- tetragonal NbTaAg6S8 in P-4m2, no. 115: BEEF-vdW cell volume 469.8 Å³, number of formula units Z 1, volume per atom 29.37 Å³
- double perovskite barium indium niobate: r²SCAN cell volume (40 atoms) 573.2 Å³
- orthorhombic TiSc2Te4 in Cmmm, no. 65: r²SCAN cell volume (Z = 2) 392.0 Å³
- tetragonal Ga2Cu2Sr in P4/nmm, no. 129: r²SCAN cell volume (10 atoms) 187.6 Å³
- rhombohedral ZnMg4SeS4 in R3m, no. 160: HSE cell volume (hexagonal axes) 684.9 Å³, number of atoms in the cell 30
- Zr10AlIn6Sn in P-31m: TPSS cell volume (18 atoms) 393.7 Å³
- cubic Mg23Er6 in Fm-3m, no. 225: r²SCAN cell volume (Z = 4) 2814 Å³
- tetragonal VTaN2 in P4/mmm, no. 123: MACE-MPA-0 (machine-learned potential) cell volume (Z = 1) 39.12 Å³
- monoclinic GeSSe in P21/m, no. 11: r2SCAN+rVV10 cell volume 128.8 Å³, number of atoms in the cell 6, volume per atom 21.47 Å³
- beta-cristobalite SiO2 in I-42d: PET-OMAD-S+D3(BJ) (machine-learned potential) cell volume 173.4 Å³, number of formula units Z 4
- Wadsley–Roth VNb9O25: r²SCAN cell volume 952.0 Å³, number of formula units Z 2
- monoclinic In2Te3Se2 in C2/m, no. 12: r2SCAN+rVV10 cell volume (14 atoms) 461.9 Å³
- tetragonal magnesium boron nitride in P4/mmm, no. 123: DFT-LDA cell volume 72.28 Å³, number of atoms in the cell 7, volume per atom 10.33 Å³
- ScCo2Sn in Fm-3m: r²SCAN cell volume 240.5 Å³, number of atoms in the cell 16
- orthorhombic PtCuO2 in Pmmm, no. 47: r2SCAN+U cell volume (Z = 1) 47.80 Å³, volume per atom 11.95 Å³
- orthorhombic KAs in P212121, no. 19: r2SCAN+D3(BJ) cell volume (16 atoms) 483.7 Å³, volume per atom 30.23 Å³